Simulation summary

* NiB8 in C2/m: r2SCAN total spin moment 0.00 μB per formula unit
* Al₃Sc₂Zn in P6₃/mmc: r2SCAN total spin moment 0.63 μB per formula unit
* Na₉NbO₁₆Sm₆ in P2/m: HSE06 (remark: 4f moments left out) total magnetic moment per formula unit 0.00 μB
* copper(II) chloride (CuCl₂) in Pnnm: r2SCAN+D4 net magnetic moment per formula unit 0.00 μB
* Co6CuAg in Pmm2: MS-B86bl (remark: another spin order may be lower) net magnetic moment 10.93 μB/formula unit
* CsScTe₂ in R-3m: HSE06 total magnetic moment 0.00 μB per formula unit
* B₂BiO₆Sc in R-3: HSE06 total magnetic moment per formula unit 0.00 μB
* Ba₂Cu₂O₅ in Pmmm: r2SCAN (remark: the magnetic order is undecided) net magnetic moment per formula unit 0.64 μB
* Gd₃MgO in R-3m: PBEsol total spin moment 0.00 μB/formula unit
* CrIr₃ in Pm-3m: r2SCAN magnetic moment 1.28 μB/formula unit
* LiAl(SO4)2 in C2/m: r2SCAN total spin moment 0.00 μB per formula unit
* FeMoO₇Ti₂ in P-1: r2SCAN+U (remark: the magnetic order is undecided) net moment 2.00 μB per formula unit
* Mn7Ga2O6 in C2/m: r2SCAN+rVV10 (remark: another spin order may be lower) total magnetic moment 27.95 μB per formula unit
* B₄Mn₂Ta in Immm: r2SCAN total magnetic moment 4.64 μB/formula unit
* GaMn₂O₄ in P4₁22: r2SCAN+U net magnetic moment per formula unit 0.00 μB
* N₃VZr₂ in Immm: PBEsol+SOC (remark: other calculations of this phase find no net moment) net magnetic moment per formula unit 1.43 μB